DFT results

CaAsO3 (Cmcm, no. 63); r²SCAN; total solar absorptance of an opaque surface: 63 %; bandwidth of hyperbolic dispersion: 2.93 eV; mean imaginary dielectric constant ε₂ due to interband transitions at wavelengths of 800 to 2500 nm: 0.03
LaBiGa2O6 (R3, no. 146); CAM-B3LYP+SOC; calculated band gap Eg: 6.8 eV
cubic K2PtCl6(111)/monoclinic Ag2SiS3(10-1) heterojunction, coincidence cell 2; r2SCAN+rVV10 with HSE06 band edges; Ev(K2PtCl6) - Ev(Ag2SiS3): -1.37 eV; Ec(K2PtCl6) - Ec(Ag2SiS3): -0.956 eV
MgBe5S2Te4 (P3m1); PBEsol; lowest optical-branch frequency at the BZ center (negative for an imaginary mode): 27.95 cm⁻¹
chalcopyrite AgGaTe2, small electron polaron; r2SCAN+rVV10 (remark: no self-trapped carrier was found); trapping energy E_trap: 0.00 eV
Ca6SiBi2 (P-62m, no. 189); r2SCAN+rVV10 (remark: metallic, and in good metals electrons carry most of the heat); B/G ratio: 1.48; longitudinal wave velocity: 4.16 km/s; shear sound velocity: 2.48 km/s; Debye velocity: 2.74 km/s; Debye temperature θD: 261 K; theoretical minimum κL: 0.52 W/m·K
BaCa2SbP (P4mm, no. 99); r2SCAN+rVV10; B/G ratio: 2.48; longitudinal wave velocity: 3.71 km/s; shear sound velocity: 1.90 km/s; Debye velocity: 2.13 km/s; Debye temperature θD: 189 K; theoretical minimum κL: 0.37 W/m·K
stannite Cu2HgSnS4; r²SCAN; nearest-neighbour bond length d(Cu–S): 2.31 Å; nearest-neighbour bond length d(Sn–S): 2.44 Å; nearest-neighbour bond length d(Hg–S): 2.57 Å